Simulation summary

formula	case	method	remark	γ_surf [J/m2]
zinc-blende InN (1 1 0)	slab thickness = 14.1 Å	GGA-PBE	doubtful: it includes the strain energy of another functional's geometry	1.34